Calculated properties

We ran PBEsol on HSE06 bands with spin–orbit coupling on NaCl-type GaN and found that its electron mobility averaged over all directions at 300 K is 891.1 cm²/(V s) and its hole mobility at 300 K averaged over x, y and z is 82.24 cm²/(V s). Experiment gives GaN (hexagonal, P63mc) a hole mobility of 10 cm²/(V s) (300 K). Experiment gives GaN (wurtzite, P63mc) an electron mobility of 1250 cm²/(V s) (298 K).